Task: estimate the r2SCAN result for LuCs₃As₂ (Ibam).
Answer: magnetic moment per formula unit 0.00 μB

Q: What does r2SCAN give for Y2Ag7 (Cmcm)?
A: The total spin moment per formula unit is 0.00 μB.

Task: estimate the r2SCAN+rVV10 result for HfThSe₄ (P2/m).
Answer: net moment 0.00 μB per formula unit

Q: What does r2SCAN give for Cu₇BiO₁₂ (Im3̄)?
A: The magnetic moment per formula unit is 0.00 μB.

Q: What does r2SCAN give for Y₆As₅S (C2/m)?
A: The magnetic moment is 0.00 μB/formula unit.

Q: What does r2SCAN give for CdZnCu₄O₈ (F4̄3m)?
A: The magnetic moment is 8.00 μB/formula unit.

Task: estimate the vdW-DF-cx result for NiAs-type NiS.
Answer: net magnetic moment 0.00 μB per formula unit

Q: What does r2SCAN give for TaHfCa₂O₆ (P2₁/c)?
A: The total spin moment per formula unit is 0.00 μB.

Task: estimate the r2SCAN+rVV10 result for NaAgAl2(CO3)2(OH)4 (C2/m).
Answer: total spin moment 0.00 μB/formula unit

Q: What does r2SCAN give for Pt₇Ni₃B (P3m1) (remark: the magnetic order is undecided)?
A: The net magnetic moment per formula unit is 1.17 μB.

Task: estimate the PBEsol result for Ni4SiV3 (Pm) (remark: another spin order may be lower).
Answer: net magnetic moment 1.34 μB per formula unit

Q: What does HSE06 give for Lu₂CaO₄ (Cmcm)?
A: The magnetic moment is 0.00 μB/formula unit.

Task: estimate the HSE06+D3 result for Bi₄CuNiMg₂Dy₂ (Pmm2) (remark: 4f moments left out).
Answer: magnetic moment 0.00 μB/formula unit

Q: What does revPBE give for alpha-MnS (Fm-3m) (remark: not the ground state)?
A: The magnetic moment is 4.61 μB/formula unit.

Q: What does optB88-vdW+SOC give for hematite (Fe₂O₃) (remark: other calculations of this phase find no net moment)?
A: The magnetic moment is 6.00 μB/formula unit.

Q: What does HSE06 give for TaAl₂CsO₆ (I4₁/a)?
A: The total magnetic moment is 0.00 μB per formula unit.